Calculated properties

rhombohedral PrSmS3 (space group R-3, no. 148) was studied in r²SCAN+rVV10, where its modulus of rigidity equals 21 GPa and its Young's modulus equals 58 GPa.

hexagonal Ca3AgIn3Si2 (space group P-62m, no. 189) was studied in r²SCAN, where its modulus of rigidity equals 40.2 GPa, its Young's modulus equals 97.9 GPa, its Poisson ratio equals 0.22, its mass density equals 4.98 g cm⁻³, its incompressibility K equals 57.4 GPa and its universal elastic anisotropy index equals 0.09.

orthorhombic Y2NiPd (space group Pmc2_1, no. 26) was studied in r²SCAN, where its modulus of rigidity equals 24.1 GPa, its Young's modulus equals 66.1 GPa, its Poisson ratio equals 0.37, its mass density equals 6.72 g cm⁻³, its incompressibility K equals 83.8 GPa and its universal elastic anisotropy index equals 1.3.

Within r²SCAN, orthorhombic Mg2SeS (space group Pnma, no. 62) is found to have a modulus of rigidity of 17 GPa and a Young's modulus of 46 GPa.

Within r²SCAN, tetragonal YIrGa6 (space group P4/mmm, no. 123) is found to have a modulus of rigidity of 33.1 GPa, a Young's modulus of 89.2 GPa, a Poisson ratio of 0.35, a mass density of 7.98 g cm⁻³, an incompressibility K of 98.0 GPa and a universal elastic anisotropy index of 0.23.

triclinic C5H10N3O4P (space group P-1, no. 2) was studied in r²SCAN+rVV10, where its modulus of rigidity equals 6.7 GPa, its Young's modulus equals 17.9 GPa, its Poisson ratio equals 0.34, its mass density equals 1.69 g cm⁻³, its incompressibility K equals 17.1 GPa and its universal elastic anisotropy index equals 4.3.

Within r²SCAN, cubic Ca3Sc2Si3O12 (space group Ia-3d, no. 230) is found to have a modulus of rigidity of 81 GPa and a Young's modulus of 205 GPa.

orthorhombic Sm2FeGe4 (space group Amm2, no. 38) was studied in r²SCAN, where its modulus of rigidity equals 50 GPa and its Young's modulus equals 124 GPa.